Within Boltzmann equation in r2SCAN+rVV10, with Te's mass set to 32.1, monoclinic Cu2ZnSiTe2S2 (space group #5) (temperature: 300, mass of: Te, mass: 32.1) is found to have a share of the lattice thermal conductivity that is tunnelling between modes at 300 K by the Boltzmann equation in r2SCAN, with one element's mass changed of 1.66 %, a share of the heat-carrying phonons' scattering that is by four-phonon collisions at 300 K by the Boltzmann equation in r2SCAN, with one element's mass changed of 13.0 %, a free path beyond which half of the heat is carried at 300 K by the Boltzmann equation in r2SCAN, with one element's mass changed of 181.3 nm, a lattice thermal conductivity along a at 300 K by the Boltzmann equation in r2SCAN, with one element's mass changed of 7.39 W/(m K), a lattice thermal conductivity along b at 300 K by the Boltzmann equation in r2SCAN, with one element's mass changed of 6.93 W/(m K) and a lattice thermal conductivity along c at 300 K by the Boltzmann equation in r2SCAN, with one element's mass changed of 6.90 W/(m K).